First-principles data

DFT (r2SCAN) gives In2AlCrS6 in C2/c a density-of-states mass of conduction electrons of 2.9 m_e, a conduction-band effective DOS at 300 K of 1.2e+20 cm⁻³, a splitting between the lowest CB and the next like-spin CB of 0.12 eV, a hole eff. mass of 1.3 m_e, a valence band DOS mass of 1.7 m_e and a 300 K effective density of valence-band states N_V of 5.3e+19 cm⁻³.